DFT results

Br1 Cl1 Ni1 (space group R3m) by LDA -> unit cell volume (hexagonal axes) 178.8 Å³, number of atoms in the cell 9
Ba1 Se3 Te1 Zr2 (space group I4/mmm) by r2SCAN+rVV10 -> unit cell volume 791.3 Å³, number of formula units Z 4
TiAlMoNi (space group Cmm2) by LDA -> unit cell volume (Z = 6) 320.3 Å³, volume per atom 13.35 Å³
Pd5 Ti3 (space group P4/mmm) by PBEsol -> unit cell volume (8 atoms) 120.5 Å³
La3ZnIn2 (space group P4/mmm) by r²SCAN -> unit cell volume 176.7 Å³, number of atoms in the cell 6, volume per atom 29.46 Å³
Nd3Te4 (space group I-43d) by r2SCANh -> unit cell volume 869.7 Å³, number of atoms in the cell 28
Hf3 Mg2 (space group R-3m) by TM -> unit cell volume (hexagonal axes, Z = 3) 315.1 Å³
Cd2Sn3O8 (space group P4332) by r²SCAN -> unit cell volume (52 atoms) 745.7 Å³, volume per atom 14.34 Å³
hexagonal Li3Sb (space group P63/mmc) by PBE -> unit cell volume (8 atoms) 158.7 Å³
Ag1 Al3 (space group Pm-3m) by PBE -> unit cell volume (4 atoms) 67.67 Å³
SrFe4Si2P2 (space group I4/mmm) by r²SCAN -> unit cell volume 247.3 Å³, number of atoms in the cell 18, volume per atom 13.74 Å³
Br6 Cs1 Mn2 Rb1 (space group C2/c) by r2SCAN+U+rVV10 -> unit cell volume 1522 Å³, number of formula units Z 4
NdNi2P2 (space group I4/mmm) by MS-PBEl (remark: doubtful: the cell isn't fully relaxed) -> unit cell volume (Z = 2) 145.4 Å³
Cl5 Cs3 Ni1 (space group I4/mcm) by SevenNet-l3i5+D3(BJ) (machine-learned potential) -> unit cell volume 1211 Å³, number of atoms in the cell 36
SrAlSn (space group P63/mmc) by r²SCAN -> unit cell volume (Z = 4) 345.8 Å³
Na1 Nb2 O6 Rb1 (space group R3m) by r²SCAN -> unit cell volume (hexagonal axes) 391.8 Å³, number of atoms in the cell 30, volume per atom 13.06 Å³
Al1 As4 Ga6 Sb3 (space group Imm2) by PET-MAD-S 1.6 (machine-learned potential) -> unit cell volume 709.3 Å³, number of formula units Z 2
Ca2AsI (space group R-3m) by r2SCAN+rVV10 -> unit cell volume (hexagonal axes, Z = 3) 365.1 Å³, volume per atom 30.42 Å³
C14H28CoN2O12 (space group P-1) by r2SCAN+U+rVV10 -> unit cell volume 477.1 Å³, number of formula units Z 1
P1 Se5 Ti1 Tl1 (space group C2/m) by AM05 -> unit cell volume (32 atoms) 921.9 Å³, volume per atom 28.81 Å³
Cu1 In1 La2 Si2 (space group P-6m2) by PBEsol -> unit cell volume (6 atoms) 136.4 Å³
RuIr (space group P4/mmm) by PBE -> unit cell volume 28.27 Å³, number of atoms in the cell 2, volume per atom 14.13 Å³
CsNa2AgO2 (space group I4/mmm) by PBEsol -> unit cell volume (12 atoms) 225.5 Å³
Cs1 In1 Se2 (space group C2/c) by r²SCAN -> unit cell volume (16 atoms) 615.7 Å³